First-principles data

Within PBEsol+DMFT, FeRe (space group #51) is found to have a Sommerfeld constant of 5.984 mJ/(mol K²).
Within PBEsol+DMFT, Pd3Ta2 (space group #69) is found to have a Sommerfeld constant of 6.025 mJ/(mol K²).
AlPd5Pt6 (space group #65) was studied in r2SCAN meta-GGA, where its E_above_hull equals 8 meV/atom, its cohesive energy (E_coh) equals 5.11 eV per atom, its DOS(E_F) equals 1.21 per eV per atom, its bare Sommerfeld coefficient equals 34.2 mJ/(mol K²), its theoretical density equals 16.04 g/cm³ and its formation energy with SOC equals -0.258 eV per atom.
Within r2SCAN meta-GGA, YAu6Zn6 (space group P6/mmm) is found to have an E_above_hull of 0.0 meV/atom, a cohesive energy (E_coh) of 2.99 eV per atom, a DOS(E_F) of 0.24 per eV per atom, a bare Sommerfeld coefficient of 7.3 mJ/(mol K²), a theoretical density of 12.75 g/cm³ and a formation energy with SOC of -0.418 eV per atom.
ilmenite NaBiO3 (space group R-3) was studied in r2SCAN meta-GGA, where its constant-volume heat capacity (Cv, 50 K) equals 19.0 J/(mol K), its constant-volume heat capacity (Cv, 100 K) equals 47.0 J/(mol K), its constant-volume heat capacity (Cv, 200 K) equals 83.0 J/(mol K), its constant-volume heat capacity (Cv, 298 K) equals 101.0 J/(mol K), its constant-volume heat capacity (Cv, 600 K) equals 117.5 J/(mol K) and its constant-volume heat capacity (Cv, 1000 K) equals 122.0 J/(mol K).
CoNi (space group Pmma) (at 20 GPa) was studied in PBEsol+DMFT, where its Sommerfeld constant equals 36.70 mJ/(mol K²).
V6FePd (space group Pm-3) was studied in r2SCAN meta-GGA, where its E_above_hull equals 9 meV/atom, its cohesive energy (E_coh) equals 4.71 eV per atom, its DOS(E_F) equals 0.69 per eV per atom, its bare Sommerfeld coefficient equals 12.96 mJ/(mol K²) and its theoretical density equals 7.41 g/cm³.
Within r2SCAN meta-GGA, Ga8Ni3Y3 (space group #12) is found to have an E_above_hull of 63 meV/atom, a cohesive energy (E_coh) of 4.10 eV per atom, a DOS(E_F) of 0.36 per eV per atom, a bare Sommerfeld coefficient of 12.0 mJ/(mol K²) and a theoretical density of 7.03 g/cm³.
ordered BaZn2Sn0.5Si1.5 (space group #115) was studied in r2SCAN meta-GGA, where its E_above_hull equals 45 meV/atom, its cohesive energy (E_coh) equals 3.06 eV per atom, its DOS(E_F) equals 0.15 per eV per atom, its bare Sommerfeld coefficient equals 1.80 mJ/(mol K²), its theoretical density equals 5.65 g/cm³ and its formation energy with SOC equals -0.337 eV per atom.
Within r2SCAN meta-GGA, Ag2CuSc8 (space group #12) is found to have an E_above_hull of 40 meV/atom, a cohesive energy (E_coh) of 3.93 eV per atom, a DOS(E_F) of 0.73 per eV per atom, a bare Sommerfeld coefficient of 18.9 mJ/(mol K²) and a theoretical density of 4.45 g/cm³.
EuSnSbO6 (space group P312) was studied in r2SCAN meta-GGA, where its constant-volume heat capacity (Cv, 50 K) equals 27.9 J/(mol K), its constant-volume heat capacity (Cv, 100 K) equals 69.3 J/(mol K), its constant-volume heat capacity (Cv, 200 K) equals 133.2 J/(mol K), its constant-volume heat capacity (Cv, 298 K) equals 170.1 J/(mol K), its constant-volume heat capacity (Cv, 600 K) equals 207.9 J/(mol K) and its constant-volume heat capacity (Cv, 1000 K) equals 217.8 J/(mol K).
Co2NiW (space group #139) was studied in r2SCAN meta-GGA, where its E_above_hull equals 126 meV/atom, its cohesive energy (E_coh) equals 5.41 eV per atom, its DOS(E_F) equals 0.67 per eV per atom, its bare Sommerfeld coefficient equals 6.36 mJ/(mol K²), its theoretical density equals 12.81 g/cm³ and its formation energy with SOC equals 0.110 eV per atom.
Ba4O12Pd3Tb (space group #12) was studied in r2SCAN meta-GGA, where its E_above_hull equals 3 meV/atom, its DOS(E_F) equals 0.40 per eV per atom, its bare Sommerfeld coefficient equals 18.8 mJ/(mol K²), its theoretical density equals 6.82 g/cm³ and its non-4f contribution to the total magnetic moment equals 0.99 μB per formula unit.
Within r2SCAN meta-GGA, amorphous Zr51P20Ta19Cu10 (remark: a learned potential made the glass) is found to have a Fermi-level density of states of 0.74 per eV per atom and a bare band specific-heat coefficient γ_b of 2.0 ×10⁻⁴ k_B/K per atom.
CaAl2Sb2O7 (space group R32) was studied in r2SCAN meta-GGA, where its constant-volume heat capacity (Cv, 50 K) equals 43 J/(mol K), its constant-volume heat capacity (Cv, 100 K) equals 100 J/(mol K), its constant-volume heat capacity (Cv, 200 K) equals 174 J/(mol K), its constant-volume heat capacity (Cv, 298 K) equals 220 J/(mol K), its constant-volume heat capacity (Cv, 600 K) equals 272 J/(mol K) and its constant-volume heat capacity (Cv, 1000 K) equals 289 J/(mol K).
Within r2SCAN meta-GGA, CaIrO6Te (space group #163) is found to have a vibrational entropy S_vib at T = 50 K of 10.8 J/(mol K), a vibrational entropy S_vib at T = 100 K of 39.6 J/(mol K), a vibrational entropy S_vib at T = 200 K of 105.3 J/(mol K), a vibrational entropy S_vib at T = 298 K of 164.7 J/(mol K), a vibrational entropy S_vib at T = 600 K of 297.0 J/(mol K) and a vibrational entropy S_vib at T = 1000 K of 405.9 J/(mol K).
Co12Pt17 (space group #217) was studied in r2SCAN meta-GGA, where its E_above_hull equals 67 meV/atom, its cohesive energy (E_coh) equals 5.36 eV per atom, its DOS(E_F) equals 0.71 per eV per atom, its bare Sommerfeld coefficient equals 48.4 mJ/(mol K²), its theoretical density equals 16.78 g/cm³ and its formation energy with SOC equals -0.064 eV per atom.
Mn5Si3-type Si3Zr5 was studied in r2SCAN, harmonic, where its edge wavenumber ratio ν_high/ν_low for the first gap in the r2SCAN lattice vibration spectrum (1 in the absence of a gap) equals 1.09, its r2SCAN ZPE equals 39.8 meV/atom and its harmonic vibrational entropy at 298 K from r2SCAN equals 220.0 J/(mol K).
BMn2 (space group #140) ((100)-plane biaxial strain: -1%) was studied in PBEsol+DMFT, where its Sommerfeld constant equals 6.657 mJ/(mol K²). Experiment gives unstrained BMn2 (phase not stated) a Sommerfeld coefficient of 13.761 mJ/(mol K²).
Ba2GaPt2 (space group #15) was studied in r2SCAN meta-GGA, where its E_above_hull equals 65 meV/atom, its cohesive energy (E_coh) equals 4.50 eV per atom, its DOS(E_F) equals 0.21 per eV per atom, its bare Sommerfeld coefficient equals 2.45 mJ/(mol K²), its theoretical density equals 9.46 g/cm³ and its formation energy with SOC equals -0.811 eV per atom.
CoPt2 (space group #141) was studied in r2SCAN meta-GGA, where its E_above_hull equals 24 meV/atom, its cohesive energy (E_coh) equals 5.49 eV per atom, its DOS(E_F) equals 0.80 per eV per atom, its bare Sommerfeld coefficient equals 5.70 mJ/(mol K²), its theoretical density equals 17.53 g/cm³ and its formation energy with SOC equals -0.108 eV per atom.
Within r2SCAN meta-GGA, Ge2In3MnSc3 (space group #189) is found to have an E_above_hull of 120 meV/atom, a cohesive energy (E_coh) of 3.85 eV per atom, a DOS(E_F) of 0.45 per eV per atom, a bare Sommerfeld coefficient of 9.45 mJ/(mol K²) and a theoretical density of 6.24 g/cm³.
MnRuSnTa (space group #216) was studied in r2SCAN meta-GGA, where its constant-volume heat capacity (Cv, 50 K) equals 20.0 J/(mol K), its constant-volume heat capacity (Cv, 100 K) equals 57.6 J/(mol K), its constant-volume heat capacity (Cv, 200 K) equals 85.2 J/(mol K), its constant-volume heat capacity (Cv, 298 K) equals 92.8 J/(mol K), its constant-volume heat capacity (Cv, 600 K) equals 98.0 J/(mol K) and its constant-volume heat capacity (Cv, 1000 K) equals 99.2 J/(mol K).
NiAuZn3 (space group P21/m) was studied in r2SCAN meta-GGA, where its E_above_hull equals 60 meV/atom, its cohesive energy (E_coh) equals 2.66 eV per atom, its DOS(E_F) equals 0.28 per eV per atom, its bare Sommerfeld coefficient equals 3.35 mJ/(mol K²), its theoretical density equals 10.91 g/cm³ and its formation energy with SOC equals -0.173 eV per atom.
Within PBEsol+DMFT, perovskite CaO3Ru is found to have a Sommerfeld constant of 39.150 mJ/(mol K²). In experiments on it, the Sommerfeld coefficient is 84 mJ/(mol K²) (polycrystal, specific heat).
Mg3Pd4Sc (space group #123) was studied in r2SCAN meta-GGA, where its E_above_hull equals 0.0 meV/atom, its cohesive energy (E_coh) equals 3.97 eV per atom, its DOS(E_F) equals 0.34 per eV per atom, its bare Sommerfeld coefficient equals 6.40 mJ/(mol K²) and its theoretical density equals 6.93 g/cm³.
Within r2SCAN meta-GGA, BaEu2O5Pt (space group #117) is found to have a vibrational entropy S_vib at T = 50 K of 25.2 J/(mol K), a vibrational entropy S_vib at T = 100 K of 82.8 J/(mol K), a vibrational entropy S_vib at T = 200 K of 180.9 J/(mol K), a vibrational entropy S_vib at T = 298 K of 253.8 J/(mol K), a vibrational entropy S_vib at T = 600 K of 397.8 J/(mol K) and a vibrational entropy S_vib at T = 1000 K of 509.4 J/(mol K).
BiNSr4Te (space group #107) was studied in r2SCAN+rVV10, harmonic, where its edge wavenumber ratio ν_high/ν_low for the first gap in the r2SCAN lattice vibration spectrum (1 in the absence of a gap) equals 1.33, its r2SCAN ZPE equals 24.8 meV/atom and its harmonic vibrational entropy at 298 K from r2SCAN equals 292.6 J/(mol K).
NiSn2 (space group I4/mcm) was studied in PBEsol+DMFT, where its Sommerfeld constant equals 3.540 mJ/(mol K²).
Ti6PtAu (space group Pm-3) was studied in r2SCAN meta-GGA, where its E_above_hull equals 2 meV/atom, its cohesive energy (E_coh) equals 5.19 eV per atom, its DOS(E_F) equals 0.74 per eV per atom, its bare Sommerfeld coefficient equals 14.00 mJ/(mol K²), its theoretical density equals 8.71 g/cm³ and its formation energy with SOC equals -0.561 eV per atom.
CoSiTi (space group #62) was studied in PBEsol+DMFT, where its Sommerfeld constant equals 7.368 mJ/(mol K²).
Within a learned potential, harmonic, at constant volume, without any electrons' part, on a structure that the potential relaxed and DFT didn't, Br4Ge2Se4Si (space group #17) is found to have a constant-volume heat capacity C_V at 298 K (MLIP, harmonic approximation) of 253 J/(mol K).